[r2SCAN meta-GGA] triclinic Na2YbP2O7 in P-1, No. 2: ΔH_f = -2.6 eV atom⁻¹
[r2SCAN meta-GGA] tetragonal TaNb4Rh5 in P4/mmm, No. 123: ρλ product along the least favorable axis = 7.79 ×10⁻¹⁶ Ω m²
[HSE06 hybrid DFT] rhombohedral Sr3YFeO6 in R-3c, No. 167, (10-11)-oriented surface, a half-occupied layer of Fe termination above O, from the bulk band edges: E_vac − E_CBM = 2.0 eV
[DFT (PBEsol)] tetragonal BeCdSi2As4 in I-4, No. 82 (remark: doubtful): average electron effective mass = 0.24 mₑ
[HSE06 hybrid DFT] Sr2AgAuO4 in C2/m: wavenumber of the lowest-lying optical phonon at the Brillouin zone centre (negative if imaginary) = 71.68 cm-1
[HSE06 hybrid DFT] cubic yttria in Ia-3, No. 206, hafnium-for-yttrium substitution adjacent to an aluminum-for-yttrium substitution: charge-state transition level (2+/1+) referenced to the VBM = 0.63 eV, charge-state transition level (2+/1+) under the CBM = 5.02 eV, charge-state transition level (1+/0) referenced to the VBM = 5.04 eV, donor ionization energy (1+/0) = 0.62 eV, acceptor ionization energy (0/1-) = 5.30 eV, charge-state transition level (0/1-) under the CBM = 0.35 eV
[optB88-vdW] tetragonal Hf3ZrPd2 in P4mm, No. 99, (110)-oriented surface, 6.9 Å thick: work function = 3.5 eV
[r2SCAN meta-GGA] tetragonal Ta2Ge in I4/mcm, No. 140, (101)-oriented surface, 6.0 Å thick: surface formation energy = 2.3 J m⁻²